[MACE-MPA-0 (machine-learned potential)] SnTiHf2O8 (Cm): unit cell volume = 325.9 Å³, number of atoms in the cell = 24
[GFN1-xTB (tight binding)] SnSi7 (R3m): volume of the conventional unit cell (hexagonal axes) = 552.9 Å³, number of formula units Z = 3
[r2SCAN meta-GGA] Cu2La2O5 (Pbam): unit-cell volume (Z = 2) = 222.4 Å³, volume per atom = 12.35 Å³
[DFT (PBEsol)] Lu2S2Te (Immm): cell volume V (10 atoms) = 271.9 Å³, volume per atom = 27.19 Å³